First-principles data

Within HSE06+D3(BJ), Se$_4$I$_4$Br$_3$Cl (space group P1) is found to have a cell volume of 416.6 Å³ and a number of formula units Z of 1.